At the HSE06 level, orthorhombic RaSrPbF6 (Imm2, No. 44) shows a magnetic moment per atom of 0.00 μ_B/atom.
According to r2SCAN, CsLaSe2 (R-3m) has a magnetic moment per atom of 0.00 μ_B/atom.
At the r2SCAN level, MoSi2-type Ti2Pd (I4/mmm) shows a mass density of 7.03 g cm⁻³, an E_hull (compound itself excluded from the hull) of -31 meV/atom, a crystal binding energy relative to isolated atoms of 4.94 eV atom⁻¹ and an electronic DOS g(EF) of 0.58 per eV per atom.
According to r2SCAN, tetragonal CaYSe2 (P4/mmm, No. 123) has a 300 K resistivity of 8-nm-wide square nanowires calculated with the r²SCAN functional of 37.3 μΩ·cm and a weight resistivity due to phonon scattering (T = 300 K) of 120.6 μΩ cm g/cm³.
At the r2SCAN level, hexagonal Tl2Bi (P-62m, No. 189) shows an ω_log (r2SCAN) of 3.5 meV, a London magnetic penetration depth of the defect-free crystal from r2SCAN of 91 nm, a ξ0 (clean limit, r2SCAN) of 126 nm, a r2SCAN superconducting gap anisotropy on the Fermi surface of 29 % and an electron–phonon coupling constant times mean square phonon energy in r2SCAN of 24 meV².
According to LDA, hexagonal NiCuAl2 (P-6m2, No. 187) has a softest optical mode frequency at q = 0 (negative if unstable) of 119.2 cm^-1.
According to PBE, orthorhombic LiCuBr2 (Pmn21, No. 31) (remark: doubtful) has an orientationally averaged effective hole mass (harmonic average) of 1.054 m₀.
At the rev-vdW-DF2 level, Tl2CdBr8 (P-3) shows a mass density of 4.77 g cm⁻³ and an E_hull (compound itself excluded from the hull) of 66 meV/atom.
At the r2SCAN level, cubic RbNaSiF6 (F-43m, No. 216) shows a mean energy of the filled rubidium p states of -6.32 eV and an offset of the lower fluorine p-band edge above the upper rubidium p-band edge of 0.84 eV.
At the r²SCAN+rVV10 level, tetragonal Bi3O2SBr3 (P4mm, No. 99) shows an electron effective mass m* of 0.36 m₀.
At the PBE level, cubic MgZn3O4 (P-43m, No. 215) shows an electron effective mass m* of 0.20 m₀.
According to r²SCAN+D4, tetragonal AgCuI2 (P-4m2, No. 115) has a volume of 30.6 Å^3/atom.
At the PBEsol level, hexagonal La5Ge3C (P63/mcm, No. 193) shows a mass density of 6.53 g cm⁻³ and an electronic DOS g(EF) of 0.98 per eV per atom.
According to PBEsol, cubic Sc3AlB (Pm-3m, No. 221) has a formation energy from the elements of -0.29 eV atom⁻¹.
At the vdW-DF-cx level, a 2D sheet of monoclinic MoReS4 (Cm, No. 8) (2-layer) shows a cleaving energy of 0.47 J/m².
At the r2SCAN level, tetragonal TiV2Ge2 (P4/mbm, No. 127) shows a magnetic moment per atom of 0.00 μ_B/atom.
At the PBEsol level, a (001)-oriented cubic europium sulfide surface (Fm-3m, No. 225) (slab thickness = 8.6 Å) shows a maximum spin magnetic moment on a single atom of 6.585 μ_B.
According to r2SCAN, tetragonal TiGe3 (I4/mmm, No. 139) has a softest optical mode frequency at q = 0 (negative if unstable) of 25.52 cm^-1.
According to r2SCAN, cubic magnesium silicide (Fm-3m, No. 225) (uniaxially strained by +1.2% along [111]) has a lattice parameter along the a axis of 6.345 Å, a mass density of 1.994 g cm⁻³, a mean NN distance of 2.740 Å, a smallest first-neighbour distance of magnesium of 2.740 Å, a longest Mg bond length in the first coordination shell of 2.770 Å and an avg. transverse strain εT of -0.192 %. Experimentally, unstrained Mg2Si (CaF2 type, Fm-3m) has a = 6.351 Å (300 K). Experimentally, unstrained Mg2Si (antifluorite, Fm-3m) has a density of 1.99 g/cm³.
At the HSE06 level, tetragonal Rb2AuSn (P-4m2, No. 115) shows a calculated Eg (direct) of 1.19 eV.
According to r2SCAN, monoclinic NaAuTe2O8 (C2/m, No. 12) has a mass density of 5.93 g cm⁻³, an E_hull (compound itself excluded from the hull) of 54 meV/atom and a crystal binding energy relative to isolated atoms of 3.57 eV atom⁻¹.
According to r²SCAN+rVV10, Rb2Cr3Se4 (Cm) has a mass density of 4.33 g cm⁻³, an E_hull (compound itself excluded from the hull) of 43 meV/atom and a crystal binding energy relative to isolated atoms of 3.57 eV atom⁻¹.
According to r²SCAN+rVV10, rhombohedral Ca5Se4I2 (R3m, No. 160) has a mass density of 3.96 g cm⁻³, an E_hull (compound itself excluded from the hull) of 27 meV/atom and a crystal binding energy relative to isolated atoms of 4.43 eV atom⁻¹.
According to r2SCAN, LiLa2TaO6 (I4/m) has a mass density of 7.43 g cm⁻³, an E_hull (compound itself excluded from the hull) of 35 meV/atom and a crystal binding energy relative to isolated atoms of 6.81 eV atom⁻¹.
According to r²SCAN+rVV10, monoclinic rhodium(III) iodide (C2/m, No. 12) has an electron density-of-states effective mass of 3.37 m₀, an electron effective mass in the lightest direction of 0.85 m₀, a maximum directional electron effective mass of 2.79 m₀, an interband spacing to the next-higher band at the electron band edge of 0.28 eV, a valence-band DOS effective mass of 4.36 m₀ and a hole effective mass in the lightest direction of 2.38 m₀.
At the scattering in proportion to the density of states in r²SCAN with spin-orbit coupling level, CdAs2 (I4122) (temperature: 300, doping: 18) shows a Seebeck coefficient at 300 K and an electron concentration of 10¹⁸ cm⁻³ with a scattering rate proportional to the density of states of -286 μV K⁻¹ and a Seebeck coefficient at 300 K and a hole concentration of 10¹⁸ cm⁻³ with a scattering rate proportional to the density of states of 320 μV K⁻¹.
According to HSE (33% exact exchange) defect energies in mass action, GaP doped to 10^17 cm⁻³ with zinc, grown at 500 °C in 10^−1 bar of hydrogen with the anion chemical potential a fraction 0.5 of the way from the anion-poor to the anion-rich limit, and subsequently annealed at 475 °C has a log10 of the p-type carrier density in 1/cm³ of 16.97 and a dopant supersaturation of -0.238 eV.
According to PBEsol, GaBP2 (P3m1) has a bulk modulus B of 112 GPa.
At the r²SCAN+rVV10 level, monoclinic CsAgMgTe2 (P21/c, No. 14) shows a magnetic moment per atom of 0.00 μ_B/atom.
According to PBEsol, tetragonal GaAl2P3 (I-4m2, No. 119) (uniaxially strained by +0.8% along [001]) has an orientationally averaged effective hole mass (harmonic average) of 0.310 m₀, an energy difference ΔE with respect to the unstrained lattice of 0.340 meV/atom and a uniaxial stress (+ tensile, − compressive) of 0.710 GPa.
At the PBE level, tetragonal Ta9W5Rh2 (I4/mmm, No. 139) shows a calculated energy band gap of 0.00 eV.
At the HSE06 level, Na3SbS4 (I-42m) shows a formation energy from the elements of -0.85 eV atom⁻¹.